Computed values

Within PET-OMAD-S (machine-learned potential), GaAl5As6 in C222 is found to have a volume of the unit cell (24 atoms) of 549.1 Å³.
InGaTe2 in I4/mcm was studied in HSE06+D3, where its volume of the unit cell equals 442.1 Å³ and its number of atoms in the cell equals 16.
Within r2SCAN meta-GGA, Ni2Cu7Zn7Al3 in R3m is found to have a volume of the unit cell (hexagonal axes, Z = 3) of 706.2 Å³ and a volume per atom of 12.39 Å³.
TaP in I4_1md was studied in DFT (PBEsol), where its volume of the unit cell (8 atoms) equals 123.7 Å³.
Within PBE+D3(BJ), SnPtSe4 in C2/m is found to have a volume of the unit cell (Z = 2) of 275.0 Å³ and a volume per atom of 22.92 Å³.
Within DFT-LDA, Pb2SSe in R-3m is found to have a volume of the unit cell (hexagonal axes) of 313.2 Å³ and a number of atoms in the cell of 12.
Ge7Si in R3 was studied in GFN1-xTB (tight binding), where its volume of the unit cell (hexagonal axes) equals 533.3 Å³ and its number of atoms in the cell equals 24.
Within DFT (PBEsol), SnSi4C5 in I-4 is found to have a volume of the unit cell of 225.1 Å³ and a number of formula units Z of 2.
Within r2SCAN meta-GGA, Sc2WAl3 in Cmcm is found to have a volume of the unit cell of 432.7 Å³ and a number of formula units Z of 4.
Within HSEsol, Cu4HgS3 in Amm2 is found to have a volume of the unit cell (32 atoms) of 542.7 Å³ and a volume per atom of 16.96 Å³.
Within PET-OMAD-S (machine-learned potential), TaNbMo4P6 in Cm is found to have a volume of the unit cell (24 atoms) of 348.7 Å³.
Within r2SCAN+U, Ca5Cu2Rh2O12 in P1 is found to have a volume of the unit cell of 264.6 Å³, a number of atoms in the cell of 21 and a volume per atom of 12.60 Å³.